First-principles data

[r2SCAN meta-GGA] Al₈Fe₄U (I4/mmm, no. 139): direction-averaged coefficient of linear thermal expansion (CLTE) at 300 K = 11.0 ×10⁻⁶ K⁻¹, mean coefficient of linear thermal expansion from 300 to 1000 K = 12.0 ×10⁻⁶ K⁻¹, mean linear CTE at 300 K (full QHA) = 11.5 ×10⁻⁶ K⁻¹, average Gruneisen parameter at 300 K = 1.48, thermal pressure slope α_V·K_T at 300 K = 3.8 MPa/K, volumetric expansion from zero-point vibrations relative to the static lattice = 0.64 % of volume